| Compound | Space group | Functional | Result |
|---|---|---|---|
| Sb2 Sr1 Zn2 | P-3m1 | SevenNet-l3i5 (machine-learned potential) | cell volume V (5 atoms) 139.9 Å³; volume per atom 27.97 Å³ |
| K2NiF4-type calcium orthogermanate | - | LDA | cell volume V (14 atoms) 158.6 Å³; volume per atom 11.33 Å³ |
| Cu1 Mg1 S3 Y1 | Pnma | r2SCAN | cell volume V 438.2 Å³; number of atoms in the cell 24; volume per atom 18.26 Å³ |
| Ac1 Sb1 Te1 | Cmce | rev-vdW-DF2 | cell volume V (24 atoms) 809.5 Å³; volume per atom 33.73 Å³ |
| Al5 Ru2 Ti1 | Pmmm | MACE-MPA-0 (machine-learned potential) | cell volume V 116.4 Å³; number of atoms in the cell 8; volume per atom 14.55 Å³ |
| Cr1 F5 Yb1 | C2/c | r2SCAN+U | cell volume V 409.6 Å³; number of formula units Z 4 |
| Si1 Ti1 Y1 | P4/nmm | PBEsol | cell volume V 119.7 Å³; number of atoms in the cell 6 |
| TiRuO3 | R3c | r2SCAN | cell volume V (hexagonal axes, Z = 6) 308.2 Å³ |